| formula | space group | experiment | theory | result |
|---|---|---|---|---|
| YCu2Zn2 intermetallic | I4/mmm, no. 139 | - | DFT (r2SCAN) | G-modulus 29.1 GPa; Young's modulus 79.4 GPa; Poisson ratio 0.36; density ρ 6.92 g/cm³; modulus of hydrostatic compression 96.1 GPa; elastic anisotropy index Aᵁ 0.84 |
| barium lanthanum zinc silicide (BaLaZn2Si2) | P-3m1, no. 164 | - | DFT (r2SCAN) | G-modulus 45.4 GPa; Young's modulus 110 GPa; Poisson ratio 0.21; density ρ 5.20 g/cm³; modulus of hydrostatic compression 61.9 GPa; elastic anisotropy index Aᵁ 0.16 |
| TiMoGa2Ge2 | F222 | - | DFT (r2SCAN) | G-modulus 96 GPa; Young's modulus 235 GPa |
| Cu2Cd3(PO4)4 | P1, no. 1 | - | r²SCAN+U | G-modulus 23 GPa; Young's modulus 61 GPa |
| La3C3Cl2 | P2_1/c, no. 14 | - | DFT (r2SCAN) | G-modulus 24.5 GPa; Young's modulus 63.8 GPa; Poisson ratio 0.30; density ρ 5.10 g/cm³; modulus of hydrostatic compression 52.1 GPa; elastic anisotropy index Aᵁ 0.77 |
| strontium hydride (Sr4H7) | Pm, no. 6 | - | DFT (r2SCAN) | G-modulus 23 GPa; Young's modulus 56 GPa |
| calcium aluminum oxide (Ca3Al2O6) | I4/mmm, no. 139 | Ca3Al2O6 (Pa-3): Young's modulus 145 GPa | r²SCAN+rVV10 | G-modulus 81 GPa; Young's modulus 207 GPa |
| lithium lanthanum oxide (LiLaO2) | P4/mmm, no. 123 | - | DFT (r2SCAN) | G-modulus 64 GPa; Young's modulus 165 GPa |
| V3Zn intermetallic | Cmmm, no. 65 | - | DFT (r2SCAN) | G-modulus 47.4 GPa; Young's modulus 126 GPa; Poisson ratio 0.33; density ρ 6.77 g/cm³ |
| Fe(CO3)2 | P-3 | - | r²SCAN+U+rVV10 | G-modulus 29.2 GPa; Young's modulus 71.2 GPa; Poisson ratio 0.22; density ρ 3.17 g/cm³; modulus of hydrostatic compression 37.5 GPa; elastic anisotropy index Aᵁ 3.9 |
| Sc3IrZn2 intermetallic | Cmmm, no. 65 | - | DFT (r2SCAN) | G-modulus 50.8 GPa; Young's modulus 131 GPa; Poisson ratio 0.29; density ρ 7.14 g/cm³; modulus of hydrostatic compression 105 GPa; elastic anisotropy index Aᵁ 1.9 |
| CuCo2(PO4)2 | P-1, no. 2 | - | r²SCAN+U | G-modulus 45.3 GPa; Young's modulus 118 GPa; Poisson ratio 0.30; density ρ 4.26 g/cm³; modulus of hydrostatic compression 90.5 GPa; elastic anisotropy index Aᵁ 0.95 |